Q: What does r²SCAN give for VAlB$_4$ (Cmcm)?
A: The unit-cell volume (Z = 4) is 195.4 Å³.

Task: estimate the r²SCAN result for Cs$_2$Po$_5$ (C2/m).
Answer: cell volume (Z = 2) 651.5 Å³